Computed values

r2SCAN meta-GGA run on Y6RuS4 (space group Cmcm), 99Ru Mössbauer spectrum finished: δIS (Ru, rel. to Ru metal) = 0.05 mm/s, Mössbauer quadrupole coupling of ruthenium = -0.98 mm/s, Vzz(Ru) = -12.6 ×10²¹ V/m², ηQ(Ru) = 0.10